Simulation summary

| Crystal | Symmetry | Case | Functional | Remark | Result |
|---|---|---|---|---|---|
| Zn₂Au₆Ag | P6̄2m | - | DFT (r2SCAN) | - | resistivity times mean free path along worst axis 13.7 ×10⁻¹⁶ Ω m² |
| Co₃Fe₂Mn | P4/mmm | - | revTPSS | - | formation energy -0.10 eV per atom |
| C12H20O2 | P21 | - | r2SCAN+rVV10 | - | mean Bader charge (C) 0.07 e; mean Bader charge (H) 0.08 e; mean Bader charge (O) -1.19 e |
| melt-quenched amorphous SbSe₃ | - | - | r2SCAN+rVV10 | a learned potential made the glass | density 4.930 g/cm³; mean coordination 2.39; mean bond length 2.571 Å; formation energy -0.0689 eV/atom |
| GaKCs₂P₂ | Ibam | - | r2SCAN+rVV10 shifted to the HSE06 gap | - | refractive index at long wavelengths 2.53; electronic permittivity 6.39; refractive index at 589 nm 3.05; birefringence at long wavelengths 0.123; birefringence at 589 nm 0.222; onset of direct absorption at 1 per μm 2.06 eV |
| UC₁₀O₂N₂H₁₀Cl₄ | P1̄ | - | r2SCAN+rVV10 | - | theoretical band gap 2.48 eV |
| AuLaBaO₃ | Cmcm | free carriers (electrons) | r2SCAN + spin-orbit coupling | - | Seebeck coefficient at 900 K (doping 1e+18 per cm³) -685 μV/K; Seebeck coefficient at 900 K (doping 1e+19 per cm³) -486 μV/K; Seebeck coefficient at 900 K (doping 1e+20 per cm³) -288 μV/K; Seebeck coefficient at 900 K (doping 1e+21 per cm³) -95 μV/K |
| C₁₁H₁₂Cl₂ | P1̄ | - | r2SCAN + spin-orbit coupling | - | valence spin splitting 0.00 meV; valence spin splitting coefficient α 0.00 eV Å; conduction spin splitting 0.00 meV; conduction spin splitting coefficient α 0.00 eV Å |
| Zn₂AgFe | P4/mmm | - | DFT (r2SCAN) | - | field gradient Vzz (Fe) 3.92 ×10²¹ V/m²; field gradient's asymmetry (Fe) 0.00; field gradient Vzz (Ag) 4.12 ×10²¹ V/m²; field gradient's asymmetry (Ag) 0.00; field gradient Vzz (Zn) -1.16 ×10²¹ V/m²; field gradient's asymmetry (Zn) 0.00 |
| Ta₃CaO₆ | Immm | - | DFT (r2SCAN) | - | lowest plasma frequency of any direction 1.08 eV; highest plasma frequency of any direction 2.63 eV; plasma frequency along a 1.62 eV; plasma frequency along b 1.08 eV; plasma frequency along c 2.63 eV; root-mean-square Fermi velocity 2.42 10⁵ m/s |
| RuCoBiSrO₆ | Pc | - | r2SCAN+U | - | theoretical least direct gap 1.04 eV; theoretical band gap with spin-orbit coupling 0.97 eV |
| Mn2RhTe6 | C2/m | - | r2SCAN+rVV10 | - | volume 25.6 Å³ per atom |